Formula	Symmetry	Case	Functional	Result
orthorhombic PbSe	Cmcm, #63	mobile holes (h⁺)	HSE06 + SOC	thermopower at 900 K for a doping level of 1e+18 cm⁻³ 492 μV/K; thermopower at 900 K for a doping level of 1e+19 cm⁻³ 446 μV/K; thermopower at 900 K for a doping level of 1e+20 cm⁻³ 259 μV/K; thermopower at 900 K for a doping level of 1e+21 cm⁻³ 118 μV/K
monoclinic Ba₇In₂Se₆F₈	C2/m, #12	electron carriers	r2SCAN + SOC	thermopower at 900 K for a doping level of 1e+18 cm⁻³ -565 μV/K; thermopower at 900 K for a doping level of 1e+19 cm⁻³ -367 μV/K; thermopower at 900 K for a doping level of 1e+20 cm⁻³ -175 μV/K